Simulation summary

crystal, space group, theory, remark, result, experimental value
Ba3Ti2VO9, C2/m, r2SCAN+U, -, distance to the convex hull 29 meV atom⁻¹; density 6.12 g/cm^3, -
RbKMg2Bi2, P4mm, r2SCAN+rVV10, -, distance to the convex hull 3 meV atom⁻¹; E_coh 2.36 eV per atom; density 4.79 g/cm^3; formation energy per atom including spin-orbit coupling -0.595 eV per atom, -
NaHg2AlF8, C2/m, r²SCAN, -, distance to the convex hull 52 meV atom⁻¹; E_coh 3.61 eV per atom; density 5.98 g/cm^3; formation energy per atom including spin-orbit coupling -2.552 eV per atom, -
TlAg2InTe4, I-4, r2SCAN+rVV10, -, distance to the convex hull 48 meV atom⁻¹; E_coh 2.89 eV per atom; density 6.38 g/cm^3; formation energy per atom including spin-orbit coupling -0.216 eV per atom, -
C17H14N2O, P-1, r2SCAN+rVV10, -, distance to the convex hull 200 meV atom⁻¹; E_coh 5.22 eV per atom; density 1.38 g/cm^3, -
Eu(OH)2Cl, P21/m, r²SCAN, -, distance to the convex hull 0.0 meV atom⁻¹; E_coh 4.32 eV per atom; density 5.03 g/cm^3, -
Na2CeBr6, R-3, r2SCAN+rVV10, -, distance to the convex hull 1 meV atom⁻¹; E_coh 3.50 eV per atom; density 3.88 g/cm^3, -
MgCdS2, P4/mmm, r²SCAN, -, distance to the convex hull 69 meV atom⁻¹; E_coh 3.35 eV per atom; density 4.36 g/cm^3, -
C10H9BrCuNS, P-1, r2SCAN+rVV10, -, distance to the convex hull 264 meV atom⁻¹; E_coh 4.84 eV per atom; density 2.07 g/cm^3, -
Nd3SbO7, Cmcm, r²SCAN, 4f levels left out, distance to the convex hull 0.0 meV atom⁻¹; density 7.00 g/cm^3; formation energy per atom including spin-orbit coupling -3.092 eV per atom, -
C17H13F3O2S, P-1, r2SCAN+rVV10, -, distance to the convex hull 220 meV atom⁻¹; E_coh 5.11 eV per atom; density 1.50 g/cm^3, -
K3Sb2Cl9, P-3m1, r2SCAN+rVV10, -, distance to the convex hull 55 meV atom⁻¹; E_coh 3.03 eV per atom; density 2.68 g/cm^3; formation energy per atom including spin-orbit coupling -1.585 eV per atom, -
RbZnI3, Cmc21, r2SCAN+rVV10, -, distance to the convex hull 20 meV atom⁻¹; E_coh 2.47 eV per atom; density 4.33 g/cm^3; formation energy per atom including spin-orbit coupling -1.077 eV per atom, -
C10H12N8S2Zn, C2/c, r2SCAN+rVV10, -, distance to the convex hull 212 meV atom⁻¹; E_coh 4.63 eV per atom; density 1.62 g/cm^3, -
RbPbCrCl6, P312, r2SCAN+U+rVV10, -, distance to the convex hull 75 meV atom⁻¹; density 3.31 g/cm^3; formation energy per atom including spin-orbit coupling -1.522 eV per atom, -
K2NaGa3F12, R-3m, r²SCAN, -, distance to the convex hull 28 meV atom⁻¹; E_coh 4.20 eV per atom; density 3.39 g/cm^3, -
TlSmTe2, R-3m, r2SCAN+rVV10, 4f levels left out, distance to the convex hull 0.0 meV atom⁻¹; density 7.22 g/cm^3; formation energy per atom including spin-orbit coupling -1.215 eV per atom, "density = 7.08 g/cm³ (α-NaFeO2 type, X-ray density)"
CsNdTa2O7, P4/mmm, r²SCAN, 4f levels left out, distance to the convex hull 32 meV atom⁻¹; density 7.27 g/cm^3; formation energy per atom including spin-orbit coupling -3.158 eV per atom, -
BiPtO3, P21/m, r²SCAN, -, distance to the convex hull 54 meV atom⁻¹; E_coh 4.22 eV per atom; density 11.4 g/cm^3; formation energy per atom including spin-orbit coupling -0.840 eV per atom, -
Cs2AgHoCl6, Fm-3m, r2SCAN+rVV10, 4f levels left out, distance to the convex hull 0.0 meV atom⁻¹; density 4.19 g/cm^3, -
C7H9N3S, P21/c, r2SCAN+rVV10, -, distance to the convex hull 206 meV atom⁻¹; E_coh 4.65 eV per atom; density 1.43 g/cm^3, -
Ca2CoPoO6, P21/c, r2SCAN+U, -, distance to the convex hull 54 meV atom⁻¹; density 5.91 g/cm^3; formation energy per atom including spin-orbit coupling -1.957 eV per atom, -
MgAl2O4, R3m, r²SCAN, -, distance to the convex hull 7 meV atom⁻¹; E_coh 6.14 eV per atom; density 3.58 g/cm^3, "MgAl2O4 (Fd-3m): cohesive energy = 6.101 eV per atom; MgAl2O4 (spinel, Fd-3m): density = 3.55 g/cm³ (specific gravity of mineral)"
AcUZrS6, P-31c, r2SCAN+rVV10, -, distance to the convex hull 92 meV atom⁻¹; E_coh 5.68 eV per atom; density 5.10 g/cm^3; formation energy per atom including spin-orbit coupling -1.881 eV per atom, -